First-principles data

| formula | space group | method | result |
|---|---|---|---|
| GaZn$_{2}$Y$_{3}$ | C2/m | SOGGA11 | cell volume V 290.2 Å³; number of formula units Z 2 |
| Zr$_{6}$Hf$_{2}$N | P$\bar{3}$m1 | DFT (r2SCAN) | volume of the conventional unit cell (9 atoms) 186.8 Å³ |